Computed values

PdTi₃Te₆ [R3̄, No. 148] by r²SCAN -> energy above hull (E_hull) 27 meV atom⁻¹, cohesive energy (E_coh) 3.93 eV/atom, Fermi-level density of states 0.48 per eV per atom, γ_bare 11.3 mJ/(mol K²), D_calc 6.63 g/cm3, E_form (SOC) -0.747 eV/atom